With PBE, we obtain for CaTe2 (Pa-3) a total spin moment per formula unit of 0.00 μB.
With r2SCAN, we obtain for Ac1 La1 Mg4 (F-43m) a net moment of 0.00 μB/formula unit.
With PBE, we obtain for F2 Mg2 S1 (P-3m1) a total magnetic moment of 0.00 μB per formula unit.
With r²SCAN+rVV10, we obtain for In1 Se3 Si1 (R-3) a total magnetic moment of 0.00 μB per formula unit.
Calculations on Cu1 H6 Na2 Pd1 (Fm-3m) with PBEsol yield a total magnetic moment of 0.00 μB per formula unit.
Calculations on RbCr4O8 (I4/m) with r²SCAN+U yield a total spin moment of 9.00 μB/formula unit.
With r2SCAN, we obtain for B2 Be1 C1 Mg2 (P-6m2) a magnetic moment of 0.00 μB per formula unit.
Calculations on LaCrGe3 (P63/mmc) with LDA (remark: other calculations of this phase find no net moment) yield a magnetic moment per formula unit of 1.19 μB.
With r²SCAN+U, we obtain for Ba2 Ca1 Mo1 O6 (C2/m) a magnetic moment of 0.00 μB per formula unit.
Calculations on Cl8 Cs2 Sr3 (C2/m) with r²SCAN+rVV10 yield a magnetic moment per formula unit of 0.00 μB.
With r2SCAN, we obtain for Pt2Si (P-62m) a magnetic moment of 0.00 μB/formula unit.
Calculations on Co9 In1 Sn2 (P4/mmm) with PBEsol (remark: another spin order may be lower) yield a total spin moment of 10.32 μB per formula unit.
Calculations on B2 La1 O6 Sc1 (C2) with r2SCAN yield a magnetic moment of 0.00 μB per formula unit.
Calculations on C8 Ga24 N24 Si7 Zr1 (Cm) with r²SCANh yield a total spin moment of 0.00 μB/formula unit.
With r²SCAN+rVV10, we obtain for LaCuSiTe4 (P-1) a net moment of 0.00 μB/formula unit.
With r²SCAN+rVV10, we obtain for Ba3Mn2As2Te2 (R-3m) a total magnetic moment of 0.00 μB/formula unit.
With optB86b-vdW, we obtain for Bi2 Cs2 Pd1 (Cmce) a net moment of 0.00 μB/formula unit.
Calculations on Co3 Pt1 (P4/mmm) with r2SCAN yield a total magnetic moment of 6.17 μB per formula unit.
With r²SCAN+U+rVV10, we obtain for Co1 Mo1 O6 Te1 (P21212) a net moment m per formula unit of 0.00 μ_B.
Calculations on As2 Mn1 O9 P1 (C2/c) with r2SCAN yield a total spin moment of 0.00 μB/formula unit.
With PBE0, we obtain for Ag3 Ca3 F18 La2 Y1 (P3) a total magnetic moment per formula unit of 0.00 μB.
With HSE06, we obtain for Au2 Hf1 Ti1 (C2/m) (remark: another spin order may be lower) a magnetic moment of 1.62 μB/formula unit.
Calculations on Ba1 Pd4 Tl2 (I4/mcm) with r2SCAN yield a magnetic moment per formula unit of 0.00 μB.
Calculations on Cu1 K2 O12 Pu3 (C2/m) with r2SCAN yield a magnetic moment per formula unit of 0.00 μB.